Simulation summary

CoMn3 (space group Cmcm, No. 63)
functional: r2SCAN meta-GGA
reflectance (λ = 450 nm): 59 %
reflectance (λ = 550 nm): 54 %
reflectance (λ = 633 nm): 54 %
reflectance (λ = 650 nm): 54 %

ordered Y2Sn0.25Ge0.75Te (space group R-3m, No. 166)
functional: r2SCAN+rVV10
reflectance (λ = 450 nm): 34 %
reflectance (λ = 550 nm): 36 %
reflectance (λ = 633 nm): 39 %
reflectance (λ = 650 nm): 39 %